Calculated properties

1. LiBe₄ in P3̄m1: DFT-PBEsol cell volume (5 atoms) 43.85 Å³, volume per atom 8.770 Å³
2. MoAu in Pmmn: DFT (LDA) volume of the conventional unit cell (4 atoms) 63.94 Å³
3. SnGe3Se4 in C2/m: AM05 conventional cell volume 364.5 Å³, number of formula units Z 2
4. indium telluride chloride in C2/m: optB86b-vdW unit cell volume 393.4 Å³, number of atoms in the cell 12
5. Hf₂RhCu in P4/mmm: r²SCAN+SOC unit cell volume (Z = 1) 67.73 Å³, volume per atom 16.93 Å³
6. Ruddlesden-Popper Sr2TiO4 in I4/mmm: DFT (r2SCAN) conventional cell volume (14 atoms) 190.3 Å³
7. HoBiS₃ in Pnma: r²SCAN+rVV10 conventional cell volume (Z = 4) 457.8 Å³
8. potassium cyanamide in C2/m: DFT (r2SCAN) cell volume 179.0 Å³, number of formula units Z 2
9. Pt₂Te₂SeS in Pm: DFT-PBEsol (remark: doubtful: it relaxed to a cell whose proportions differ from the given one's by over 8%) unit cell volume 126.7 Å³, number of atoms in the cell 6, volume per atom 21.12 Å³
10. Na2Fe3O6 in P-1: r²SCAN+U+rVV10 volume of the conventional unit cell 125.1 Å³, number of atoms in the cell 11
11. HfCoV2Ge2 in I4mm: DFT-PBEsol unit-cell volume (12 atoms) 176.8 Å³, volume per atom 14.74 Å³
12. Pd₄ZnGa₂Al in P4/mmm: DFT-PBE cell volume (Z = 1) 117.7 Å³